* Ta2NiRh2Ir3 (space group P-4m2): r2SCAN meta-GGA unit cell volume (Z = 1) 114.2 Å³
* YRhHgZn3 (space group R3m): r2SCAN meta-GGA cell volume V (hexagonal axes, Z = 3) 303.3 Å³